Compound & Space group & Functional & Remark & Result \\
\hline
SrAgO2 & P4/mmm & r2SCAN & - & total spin moment per formula unit 0.00 μB \\
Lu2MnSe4 spinel & - & r²SCAN+rVV10 & - & total magnetic moment per formula unit 0.00 μB \\
Co2NiGe3 & P4/mmm & r2SCAN & another spin order may be lower & total spin moment per formula unit 1.72 μB \\
Sr3Bi2O & Cmcm & r2SCAN & - & net moment m per formula unit 0.00 μB \\